First-principles data

Y2NiGaSi5 [Amm2], (113) surface, no spin by r2SCAN -> γ_surf 1.11 J/m^2
rhombohedral Ti3MoC4(11-20) slab [R-3m], t_film = 6.1 Å by rev-vdW-DF2 (remark: doubtful: it includes the strain energy of another functional's geometry) -> γ_surf 3.64 J/m^2
MgNiIr5CdB2 [P2/m], (10-2) surface, no spin by r2SCAN -> γ_surf 2.15 J/m^2
rhombohedral V8Co(01-12) slab [R-3] by r2SCAN -> γ_surf 2.78 J/m^2
TiVTe2 [P63/mmc], (10-12) surface by r²SCAN+rVV10 -> γ_surf 0.91 J/m^2
Gd12Al20O47S [P1], (-111) surface by r2SCAN (remark: may be polar) -> γ_surf 2.05 J/m^2
tetragonal BaIrIn6(1 0 3) slab [P4/mmm] by r2SCAN -> γ_surf 0.76 J/m^2
monoclinic GdBiBr6(0 0 1) slab [C2] by r²SCAN+rVV10 -> γ_surf 0.09 J/m^2
tetragonal Gd5Ni2Sb(1 0 5) slab [I4/mcm] by r²SCAN+rVV10 -> γ_surf 1.14 J/m^2
tetragonal ordered Hf0.5Ti1.5P(1 0 0) slab [I4mm], t_film = 7.2 Å by r²SCAN+SOC (remark: doubtful: it includes the strain energy of another functional's geometry) -> γ_surf 2.08 J/m^2
thortveitite-type manganese pyroarsenate(0 0 1) slab, outermost layer half a plane of Mn, subsurface 2 O by r²SCAN+U -> γ_surf 0.70 J/m^2
tetragonal Y2ScIn2(1 0 1) slab [P4/mbm], t_film = 7.6 Å by MACE-MPA-0 (machine-learned potential) -> γ_surf 1.09 J/m^2
monoclinic Fe5Ni7(3 1 2) slab [C2/m] by r2SCAN -> γ_surf 2.18 J/m^2
tetragonal Hf8Sn(1 1 0) slab [I4/mmm], t_film = 13.4 Å by SCAN+rVV10 (remark: doubtful: it includes the strain energy of another functional's geometry) -> γ_surf 2.23 J/m^2
trigonal LuSc2N3(10-12) slab [P-3m1] by r2SCAN -> γ_surf 1.32 J/m^2
hexagonal Ca2Pt8P(10-10) slab [P-6m2] by r2SCAN -> γ_surf 1.28 J/m^2